With r2SCAN with HSE06 band edges, we obtain for Sr vacancy in Sr3MgPtO6 in R-3c (remark: further charges may be stable) a transition level above valence band (-1/-2) of 1.16 eV and a transition level below conduction band (-1/-2) of 3.33 eV. With DD-RSH-CAM, we obtain for S substituting for O in Ga3O3(PO4) in R3m (Wyck. 9b, frac. coords. 0.21 0.79 0.77) (remark: further charges may be stable) a transition level above valence band (+4/+2) of 2.55 eV, a transition level below conduction band (+4/+2) of 4.88 eV, a transition level above valence band (+2/0) of 3.10 eV and a transition level below conduction band (+2/0) of 4.33 eV. Calculations on antisite Al on the Se sublattice in AuAlSe2 in Ibam with r2SCAN+rVV10 with HSE06 band edges yield a transition level above valence band (-2/-3) of 1.68 eV and a transition level below conduction band (-2/-3) of 0.36 eV. With r2SCAN with HSE06 band edges, we obtain for Cr substituting for Mg in Cu2MgO4 in I4_1/a (remark: further charges may be stable) a transition level above valence band (+2/+1) of 1.71 eV and a transition level below conduction band (+2/+1) of 0.41 eV.